Computed values

DFT (r2SCAN) run on Ca3SeO6 (space group P2_1/c, No. 14) finished: elastic stiffness constant C11 = 223 GPa, elastic stiffness constant C12 = 109 GPa, elastic stiffness constant C13 = 75.1 GPa, elastic stiffness constant C22 = 227 GPa, elastic stiffness constant C23 = 68.8 GPa, elastic stiffness constant C33 = 249 GPa
DFT (r2SCAN) run on Sc5Te (space group Cm, No. 8) finished: elastic stiffness constant C11 = 98.9 GPa, elastic stiffness constant C12 = 34.7 GPa, elastic stiffness constant C13 = 37.5 GPa, elastic stiffness constant C22 = 105 GPa, elastic stiffness constant C23 = 47.0 GPa, elastic stiffness constant C33 = 89.0 GPa
r²SCAN+rVV10 run on C12H16NiO2S8 (space group P-1) finished: elastic stiffness constant C45 = -1.5 GPa, elastic stiffness constant C46 = 4.5 GPa, elastic stiffness constant C56 = -0.8 GPa
DFT (r2SCAN) run on CeIr2Sn2 (space group P4/nmm, No. 129) finished: elastic stiffness constant C11 = 182 GPa, elastic stiffness constant C12 = 97.5 GPa, elastic stiffness constant C13 = 114 GPa, elastic stiffness constant C33 = 203 GPa, elastic stiffness constant C44 = 29.2 GPa, elastic stiffness constant C66 = 42.4 GPa
DFT (r2SCAN) run on Y3AlS6 (space group Cmc2_1, No. 36) finished: elastic stiffness constant C11 = 140 GPa, elastic stiffness constant C12 = 37.6 GPa, elastic stiffness constant C13 = 44.6 GPa, elastic stiffness constant C22 = 115 GPa, elastic stiffness constant C23 = 36.0 GPa, elastic stiffness constant C33 = 143 GPa
DFT (r2SCAN) run on Y2Ag2SeS3 (space group Cm, No. 8) finished: elastic stiffness constant C44 = 30.4 GPa, elastic stiffness constant C55 = 32.3 GPa, elastic stiffness constant C66 = 25.7 GPa, elastic stiffness constant C15 = -1.1 GPa, elastic stiffness constant C25 = -1.4 GPa, elastic stiffness constant C35 = -1.1 GPa
DFT (r2SCAN) run on Ag5Se2S (space group Imm2, No. 44) finished: elastic stiffness constant C44 = 13.3 GPa, elastic stiffness constant C55 = 12.6 GPa, elastic stiffness constant C66 = 5.9 GPa
DFT (r2SCAN) run on Y2CuO4 (space group Cmce, No. 64) (remark: elastically unstable) finished: elastic stiffness constant C44 = 45.1 GPa, elastic stiffness constant C55 = 18.0 GPa, elastic stiffness constant C66 = -9.9 GPa
r²SCAN+U run on Sr6MnIn(BO3)6 (space group P-1) finished: elastic stiffness constant C45 = 4.1 GPa, elastic stiffness constant C46 = 2.6 GPa, elastic stiffness constant C56 = 5.6 GPa
DFT (r2SCAN) run on Ca2RuZn2 (space group Immm, No. 71) finished: elastic stiffness constant C44 = 19.1 GPa, elastic stiffness constant C55 = 1.1 GPa, elastic stiffness constant C66 = 53.2 GPa
DFT (r2SCAN) run on MgGa2HfO6 (space group R3) finished: elastic stiffness constant C15 = -4.9 GPa
DFT (r2SCAN) run on HfZrPd4Zn2 (space group P4/mmm, No. 123) finished: elastic stiffness constant C11 = 207 GPa, elastic stiffness constant C12 = 122 GPa, elastic stiffness constant C13 = 152 GPa, elastic stiffness constant C33 = 174 GPa, elastic stiffness constant C44 = 48.0 GPa, elastic stiffness constant C66 = 16.0 GPa